Compound & Space group & Functional & Remark & Result \\
\hline
BaAg5 & P6/mmm & DFT-r2SCAN & metallic, and in good metals electrons carry most of the heat & electronic thermal conductivity by Wiedemann Franz at 300 K 34 W/(m K); bulk over shear modulus 3.84; longitudinal sound speed 3.18 km/s; transverse sound speed 1.40 km/s; mean sound speed 1.58 km/s; Debye temperature 166 K; minimum lattice thermal conductivity 0.41 W/(m K) \\
orthorhombic Al2CuSc & Cmcm & DFT-r2SCAN & - & electrons per atom (filled shells, Sc 3d) 1.9; band centre from the Fermi level (filled shells, Sc 3d) -2.09 eV; electrons per atom (filled shells, Cu 3d) 9.7; band centre from the Fermi level (filled shells, Cu 3d) -4.27 eV; electrons per atom (filled shells, Al 3p) 2.5; band centre from the Fermi level (filled shells, Al 3p) -3.45 eV \\
tetragonal PdNi9Mn2 & P4/mmm & DFT-r2SCAN & - & formation energy -0.11 eV/atom \\
Y2RuIr3P4 & P-4m2 & DFT-r2SCAN & - & mean interband ε2 from 800 to 2500 nm 19 \\